| compound | space group | case | theory | remark | result |
|---|---|---|---|---|---|
| tetragonal Cu2AuPS4 | No. 121 | - | r2SCAN | - | Cu-site V_zz -1.02 ×10²¹ V/m²; EFG asymmetry (Cu) 0.00; size of the Cu NMR quadrupolar coupling C_Q 5.40 MHz; Cu NQR frequency ν_NQR (highest line) 2.70 MHz; P-site V_zz -0.078 ×10²¹ V/m²; EFG asymmetry (P) 0.00 |
| monoclinic LiNpSn2Br8 | No. 10 | - | r2SCAN+U | - | enthalpy of formation -1.32 eV atom⁻¹ |
| tetragonal CdPbZr6 | No. 123 | (1,1) superlattice | LAK | doubtful: it includes the strain energy of another functional's geometry | enthalpy of formation -0.03 eV atom⁻¹ |
| Hf4NbC4 | I4/m | - | r2SCAN | - | electronic density of states near the Fermi level (within about 0.4 eV) 0.377 states/eV per atom |